DFT results

cadmium zirconium tungsten oxide CdZrWO6 (space group P4_2nm, tetragonal) by r2SCAN → field gradient Vzz (Cd) -5.84 ×10²¹ V/m², field gradient's asymmetry (Cd) 0.84, field gradient Vzz (Zr) 3.49 ×10²¹ V/m², field gradient's asymmetry (Zr) 0.81, quadrupole coupling size (Zr) 14.9 MHz, highest NQR line (Zr) 4.06 MHz
bismuth gold oxide BiAuO2 (space group C2/m, monoclinic) by HSE06 → calculated band gap 1.96 eV
η-carbide Mo6Co6C by r2SCAN → formation energy 0.00 eV/atom
Ca-Rh-Ag compound Ca2RhAg3 (space group R-3m, rhombohedral) by r2SCAN → states at the Fermi level per eV per atom of its element (Ca 3d) 0.25, states at the Fermi level per eV per atom of its element (Rh 4d) 0.40, states at the Fermi level per eV per atom of its element (Ag 4d) 0.042
yttrium manganese iron boride YMnFeB2 (space group I-4m2, tetragonal) by r2SCAN+SOC → orbital moments (spins along c, Fe) 0.041 μB
cadmium platinum oxide Cd2PtO4 (space group Cmmm, orthorhombic) by r2SCAN (remark: doubtful) → hole mass (harmonic mean over directions) 1.013 m_e
ZrS3 (space group P21/m) by an optimally tuned hybrid with spin-orbit coupling → calculated band gap 2.21 eV [expt.: optical gap 2.2 eV (ZrSe3 type, optical absorption)]
Ca-Au-Ga compound Ca2AuGa3 (space group Cm, monoclinic) by PET-OMat-S (machine-learned potential) → bulk modulus 55 GPa
Ti-Ir-Pd compound Ti4Ir2Pd3 (space group C2/m, monoclinic) by r2SCAN → site moments (Ir) -0.06 μB
Y-Mg-Zn compound Y4MgZn3 (space group Pmmm, orthorhombic) by r2SCAN → shear modulus 33.6 GPa, Young's modulus 84.5 GPa, Poisson ratio 0.26, density 5.03 g/cm³, hydrostatic bulk modulus 58.4 GPa, universal anisotropy index 0.92
delafossite copper scandium oxide (space group R-3m, rhombohedral) by r2SCAN, Reuss's bound at 300 K → Reuss bulk modulus at 300 K by r2SCAN 139.5 GPa
alpha-PbO2-type GeO2 (space group Pbcn), Tb on Ge's site by r2SCAN with HSE06 band edges (remark: further charges may be stable) → unpaired electrons outside 4f shells (charge 0) 1, unpaired electrons outside 4f shells (charge -1) 0.00